Co2Ga3 in P4/mmm
functional: r2SCAN meta-GGA
cell volume V (Z = 4): 275.0 Å³
volume per atom: 13.75 Å³

Hg2Cd4S2Te3Se in Cm
functional: DFT (PBEsol)
cell volume V: 722.0 Å³
number of formula units Z: 2

Cs2Ca2H2Cl3F in Fmmm
functional: r2SCAN+SOC
cell volume V (Z = 4): 1018 Å³

zinc blende SiGe
functional: WC
cell volume V: 171.5 Å³
number of formula units Z: 4

TaNiGa2 in P4/mmm
functional: DFT (PBEsol)
cell volume V: 56.62 Å³
number of formula units Z: 1
volume per atom: 14.16 Å³

BaAgBi in P6_3/mmc
functional: WC
cell volume V: 192.9 Å³
number of formula units Z: 2
volume per atom: 32.15 Å³

VSiCSn in Pmm2
functional: PET-OMat-S (machine-learned potential)
remark: not the ground state
cell volume V: 65.98 Å³
number of atoms in the cell: 4

TaNbN2 in P3m1
functional: DFT (PBEsol)
cell volume V: 51.33 Å³
number of atoms in the cell: 4
volume per atom: 12.83 Å³

La5Pd5Ag2 in C2/m
functional: r2SCAN meta-GGA
cell volume V (Z = 2): 596.2 Å³

Ba2TiZrO6 in P4/mmm
functional: PET-OMAD-S (machine-learned potential)
cell volume V (10 atoms): 135.7 Å³

elemental silver (Ag) in Im-3m
functional: MACE-MPA-0 (machine-learned potential)
cell volume V (2 atoms): 36.52 Å³
volume per atom: 18.26 Å³

In2Ga3P5 in I-4m2
functional: PET-OMat-S (machine-learned potential)
cell volume V (20 atoms): 459.9 Å³

wurtzite indium(III) phosphide in P6_3mc
functional: DFT (PBEsol)
cell volume V: 101.6 Å³
number of atoms in the cell: 4

Ge4H9Br7 in P1
functional: r2SCAN+D4
cell volume V (Z = 1): 458.8 Å³

ReMoS3Se in P3m1
functional: PBE+D3(BJ)
cell volume V: 104.8 Å³
number of formula units Z: 1

ZrAu5Ag2 in I4/mmm
functional: LAK
cell volume V (16 atoms): 313.9 Å³